Task: estimate the r2SCAN+rVV10 result for Pd₄Ga in #65.
Answer: cell volume V 155.8 Å³, number of atoms in the cell 10 and volume per atom 15.58 Å³

Q: What does r2SCAN give for ZrTaGa in #46?
A: The cell volume V (12 atoms) is 220.6 Å³ and the volume per atom is 18.38 Å³.

Q: What does PBEsol give for TaW₃ in #225?
A: The cell volume V (Z = 4) is 256.6 Å³ and the volume per atom is 16.04 Å³.

Task: estimate the HSE06+D3 result for sphalerite zinc telluride.
Answer: cell volume V (Z = 4) 220.6 Å³